Simulation summary

Within PBE, Ba2CdP2 (space group Ibam) is found to have a density of 4.81 g/cc, a ΔE vs. competing phases of 55 meV/atom and an E_coh of 3.16 eV per atom.